First-principles data

When Tl2Ni3CrSe4 (space group No. 115) is calculated with SevenNet-0 (machine-learned potential) (remark: doubtful: it relaxed to a cell whose proportions differ from the given one's by over 8%), the cell volume (10 atoms) is 205.3 Å³.
When CsSO3F (space group P21/c) is calculated with r²SCAN+rVV10, the cell volume (Z = 4) is 428.6 Å³ and the volume per atom is 17.86 Å³.
We ran r²SCAN+rVV10 on Hg2Mg2SeTe3 (space group No. 115) and found that its cell volume is 260.6 Å³, its number of formula units Z is 1 and its volume per atom is 32.57 Å³.
When LuNaSSe (space group R-3m) is calculated with PET-OMAD-S (machine-learned potential), the cell volume (hexagonal axes, Z = 6) is 558.0 Å³ and the volume per atom is 23.25 Å³.
We ran HSE06 on PbSnGe2Si8 (space group No. 1) and found that its cell volume (Z = 1) is 274.4 Å³ and its volume per atom is 22.87 Å³.
When fluorite TiO2 (space group No. 225) is calculated with r2SCAN, the cell volume (Z = 4) is 110.8 Å³.
When In3Nb2Hf3 (space group No. 71) is calculated with r2SCAN, the cell volume (Z = 2) is 329.3 Å³.
We ran r2SCAN on In3Y2Ca (space group No. 123) and found that its cell volume is 161.8 Å³ and its number of atoms in the cell is 6.
We ran GFN1-xTB (tight binding) on AgCu3Cl4 (space group No. 215) and found that its cell volume is 178.1 Å³ and its number of formula units Z is 1.
When ZnPtLa (space group No. 187) is calculated with optB88-vdW, the cell volume (3 atoms) is 68.95 Å³.
We ran PET-OMat-S (machine-learned potential) on Mg2BaGe2 (space group No. 139) and found that its cell volume (10 atoms) is 251.8 Å³.
When SnZrHfSe6 (space group No. 146) is calculated with r²SCAN+D3(BJ), the cell volume (hexagonal axes, 27 atoms) is 700.5 Å³ and the volume per atom is 25.95 Å³.
We ran HSE06 on V3HfS6 (space group No. 148) and found that its cell volume (hexagonal axes) is 1169 Å³ and its number of formula units Z is 6.
We ran revTPSS on SnSi5 (space group No. 156) and found that its cell volume is 133.9 Å³, its number of atoms in the cell is 6 and its volume per atom is 22.32 Å³.
We ran MEAM (force field) on Ni3CoFe4 (space group No. 42) (remark: not the ground state) and found that its cell volume (Z = 4) is 368.8 Å³ and its volume per atom is 11.53 Å³.
We ran HISS+SOC on Ba2SrCu6Al3 (space group C2/m) and found that its cell volume (24 atoms) is 549.1 Å³.
We ran r²SCAN+rVV10 on ZnMnSr2O2Se2 (space group No. 8) and found that its cell volume (Z = 2) is 330.9 Å³ and its volume per atom is 20.68 Å³.
We ran HSE06 on Si7C (space group No. 215) and found that its cell volume (Z = 1) is 137.6 Å³ and its volume per atom is 17.20 Å³.
We ran r2SCAN on ZnMg2N2 (space group No. 12) and found that its cell volume (Z = 4) is 265.2 Å³.
When Sc4Ge2AsSe (space group No. 166) is calculated with r2SCAN, the cell volume (hexagonal axes, Z = 3) is 498.5 Å³ and the volume per atom is 20.77 Å³.
When AgNbCl6 (space group P312) is calculated with r²SCAN+rVV10, the cell volume (Z = 1) is 192.0 Å³.
When CaIn2Se4 (space group P-42m) is calculated with PBEsol, the cell volume is 221.0 Å³ and the number of formula units Z is 1.
We ran r2SCAN on Ca4CdO5 (space group I4/m) and found that its cell volume is 271.8 Å³ and its number of atoms in the cell is 20.
We ran r2SCAN on Na3Sr3Sb2Bi (space group No. 189) and found that its cell volume (9 atoms) is 291.9 Å³.
When SiCl4 (space group I-43m) is calculated with rVV10, the cell volume is 316.9 Å³ and the number of formula units Z is 2.
When Pd3K2O4 (space group No. 166) is calculated with PBEsol, the cell volume (hexagonal axes) is 475.7 Å³ and the number of atoms in the cell is 27.
When InZn3Au12 (space group No. 123) is calculated with r2SCAN, the cell volume is 273.8 Å³ and the number of atoms in the cell is 16.
When ScGaO3 (space group R-3) is calculated with r2SCAN, the cell volume (hexagonal axes, Z = 6) is 319.1 Å³.
When Ga2Sc8Si (space group No. 12) is calculated with r2SCAN, the cell volume is 473.2 Å³, the number of atoms in the cell is 22 and the volume per atom is 21.51 Å³.
When Fe2SiP (space group No. 31) is calculated with r2SCAN, the cell volume (Z = 2) is 92.56 Å³.
We ran SevenNet-0 (machine-learned potential) on AlRh2Pt3 (space group No. 65) and found that its cell volume is 354.1 Å³ and its number of atoms in the cell is 24.
We ran GFN1-xTB (tight binding) on hcp Cu and found that its cell volume (2 atoms) is 27.99 Å³.